{"formula": "Mg16Ca7GeF48", "sg": "P1", "xc": "r2SCAN0", "net magnetic moment [μB per formula unit]": 0.00}
{"formula": "WP2Se7", "sg": "P-1", "xc": "r2SCAN+rVV10", "net moment [μB/formula unit]": 0.00}
{"formula": "PtMn3C", "sg": "P-4m2", "xc": "r2SCAN", "magnetic moment [μB/formula unit]": 0.00}
{"formula": "Sr2AlPO8H4", "sg": "I-4", "xc": "r2SCAN", "magnetic moment [μB per formula unit]": 0.00}
{"formula": "AgRhZrSc", "sg": "P4/nmm", "xc": "r2SCAN", "M_tot per f.u. [μB]": 0.00}
{"formula": "AuBe2N", "sg": "P-3m1", "xc": "r2SCAN", "M_tot [μB per formula unit]": 0.00}
{"formula": "GaCrVO4F", "sg": "C2/m", "xc": "r2SCAN+U", "net moment [μB/formula unit]": 0.00}
{"formula": "Fe4CoPtNi2", "sg": "P4mm", "xc": "LDA", "remark": "another spin order may be lower", "M_tot [μB per formula unit]": 14.32}
{"formula": "CoCuEu2O6", "sg": "C2/m", "xc": "r2SCAN+U", "magnetic moment [μB per formula unit]": 14.01}
{"formula": "MnCoLi4O6", "sg": "C2", "xc": "r2SCAN+U", "total magnetic moment [μB per formula unit]": 0.00}
{"formula": "MnPdNa3O4", "sg": "Cmcm", "xc": "PBE+U", "total spin moment [μB/formula unit]": 0.00}
{"formula": "HgBaO2", "sg": "P-6m2", "xc": "HSE06", "M_tot [μB per formula unit]": 0.00}